Calculated properties

| Crystal | Symmetry | Theory | Remark | Total spin moment [μB/formula unit] |
|---|---|---|---|---|
| alpha-FePO4 | P3121 | optB88-vdW | not the ground state | 5.00 |
| rhombohedral Cr1 Fe3 Ni1 Pd1 | R3m | r²SCAN | another spin order may be lower | 13.58 |
| Rb6Si2O7 | P21/c | r²SCAN | - | 0.00 |
| cubic Cs2 F6 Mo1 Na1 | Fm-3m | GGA-PBE | other calculations of this phase find no net moment | 3.0 |
| rhombohedral Na7 O6 V1 | R3 | r²SCAN | - | 0.00 |
| V6MnGe | Pm-3 | r²SCAN | - | 0.05 |
| Heusler Mn2VAl | - | r²SCAN0 | - | 4.90 |
| spinel FeCr2O4 | - | r²SCAN+D4 | in its own antiferromagnetic order | 0.00 |
| monoclinic Al1 Cu1 Li4 Se4 | P21 | r²SCAN+rVV10 | - | 0.00 |
| cubic Fe1 La1 O3 | Pm-3m | GGA-PBEsol | another spin order may be lower | 2.72 |
| Ta7B4C4 | Immm | r²SCAN+rVV10 | - | 0.00 |
| monoclinic Li1 O4 Rh2 | P2/m | r²SCANh | the magnetic order is undecided | 0.00 |